Task: estimate the rMS-RPBEl result for the (11-20) face of SnZrBr6 in R-3 (d_slab = 6.8 Å).
Answer: surface IP 6.67 eV

Task: estimate the r²SCAN+rVV10 result for amorphous Hf67Si27Al6 oxide (remark: a learned potential made the glass; this method failed its lab check; its conductivities tend to be low).
Answer: Allen–Feldman κ at 600 K 0.850 W/(m·K)